[r2SCAN with HSE06 band edges] zinc blende beryllium selenide, lithium atom occupying a beryllium lattice site (Li(Be)), under the most favorable growth conditions for the defect (remark: further charges may be stable): formation energy with the Fermi level at midgap = 0.15 eV